Computed values

crystal	space group	case	method	result
CaO₂	Immm	conduction electrons	HSE06 with spin–orbit coupling	maximum PF/τ at 300 K with a Seebeck coefficient of at least 100 μV/K in magnitude 14 ×10¹⁰ W/(m K² s)
rock-salt YAs	Fm-3m	electrons	HSE06 with spin–orbit coupling	maximum power factor divided by relaxation time at 300 K 2.7 ×10¹⁰ W/(m K² s); maximum power factor divided by relaxation time at 600 K 10 ×10¹⁰ W/(m K² s); maximum power factor divided by relaxation time at 900 K 22 ×10¹⁰ W/(m K² s)